Simulation summary

Crystal, Symmetry, Case, Functional, Result
Ca2CoTcO5, Pnma, "double counting: following, kelvin: 600", "PBEsol+DMFT at 600 K, paramagnetic", gap in the paramagnetic DMFT spectral function 1.4 eV; maximum persistent local magnetic moment along one axis in the paramagnetic state (DMFT) 2.8 μ_B; largest instantaneous local magnetic moment along one axis from DMFT 2.86 μ_B
Li2FeTe2, Ibam, "double counting: following, kelvin: 600", "PBEsol+DMFT at 600 K, paramagnetic", gap in the paramagnetic DMFT spectral function 0.6 eV; maximum persistent local magnetic moment along one axis in the paramagnetic state (DMFT) 3.7 μ_B; largest instantaneous local magnetic moment along one axis from DMFT 3.77 μ_B
quadruple perovskite CaCu3Fe4O12, Im-3, "double counting: fixed, kelvin: 600", "PBEsol+DMFT at 600 K with a fixed double counting, paramagnetic", gap in the paramagnetic DMFT spectral function 0.0 eV; mass renormalisation factor within DMFT 4.1; DMFT-calculated electronic heat capacity coefficient per f.u. 144.3 mJ/(mol K²); maximum persistent local magnetic moment along one axis in the paramagnetic state (DMFT) 2.2 μ_B; largest instantaneous local magnetic moment along one axis from DMFT 2.62 μ_B
Co2H, "P-3m1, no. 164", "double counting: fixed, kelvin: 600", "PBEsol+DMFT at 600 K with a fixed double counting, paramagnetic", gap in the paramagnetic DMFT spectral function 0.0 eV; mass renormalisation factor within DMFT 2.1; DMFT-calculated electronic heat capacity coefficient per f.u. 41.8 mJ/(mol K²); maximum persistent local magnetic moment along one axis in the paramagnetic state (DMFT) 0.7 μ_B; largest instantaneous local magnetic moment along one axis from DMFT 1.56 μ_B